Calculated properties

r2SCAN shifted to the HSE06 gap + SOC run on Pb2GeI6 [R-3m] finished: computed onset above band gap = 0.07 eV, onset of direct absorption at 10 per μm = 2.80 eV, direct absorption at 589 nm = 0.00 per μm, efficiency of an ideal solar cell 0.5 μm thick by direct absorption = 16.9 %
r2SCAN+U run on MgW4O12 [P1] finished: shear modulus = 76.6 GPa, Young's modulus = 186 GPa, Poisson ratio = 0.21, density = 7.63 g/cm³, hydrostatic bulk modulus = 106 GPa, universal anisotropy index = 0.94
DFT (r2SCAN) run on Zr3PtP [Cmcm] finished: states at the Fermi level per eV per atom of its element (Zr 4d) = 0.58, states at the Fermi level per eV per atom of its element (Pt 5d) = 0.19, states at the Fermi level per eV per atom of its element (P 3p) = 0.075
PET-MAD-S 1.6 (machine-learned potential) run on Na5AuBr4 [C2/m] finished: elastic Debye temperature = 192.0 K
DFT (r2SCAN) run on MnRh4ZnGa2 [P4/mmm] finished: nearest neighbours (Rh–Ga) = 2.59 Å, nearest neighbours (Rh–Zn) = 2.59 Å, nearest neighbours (Mn–Rh) = 2.61 Å
SOGGA11-X run on Tl4CdHgSi2Te8 [P-42m] finished: computed band gap = 2.52 eV
r2SCAN+rVV10 run on K3Np2HfS6 [C2/m] finished: sizes of spin moments (with spin-orbit coupling, Np) = 3.45 μB
DFT (r2SCAN) run on BaSrPtAg [Amm2] finished: width of hyperbolic range = 0.00 eV, mean interband ε2 from 800 to 2500 nm = 13